Calculated properties

## MgMn(CO₃)₂ (R-3, #148), start: r²SCAN
G₀W₀@r²SCAN results
QP gap Eg from r2SCAN-based G0W0: 7.02 eV
minimum direct quasiparticle gap within a single spin channel (G_0W_0, r²SCAN starting point): 7.07 eV
CBM spin splitting (G0W0, r²SCAN starting point): 0.00 eV
VBM spin splitting from G0W0 with an r2SCAN starting point: 0.00 eV

## MnSO4 (I-42m), start: r²SCAN
G₀W₀@r²SCAN results
QP gap Eg from r2SCAN-based G0W0: 7.44 eV
minimum direct quasiparticle gap within a single spin channel (G_0W_0, r²SCAN starting point): 7.89 eV
CBM spin splitting (G0W0, r²SCAN starting point): 0.00 eV
VBM spin splitting from G0W0 with an r2SCAN starting point: 0.00 eV

## CdMnO₂ (P4/mmm, #123), start: r²SCAN
G₀W₀@r²SCAN results
QP gap Eg from r2SCAN-based G0W0: 1.55 eV
minimum direct quasiparticle gap within a single spin channel (G_0W_0, r²SCAN starting point): 1.74 eV
CBM spin splitting (G0W0, r²SCAN starting point): 0.00 eV
VBM spin splitting from G0W0 with an r2SCAN starting point: 0.00 eV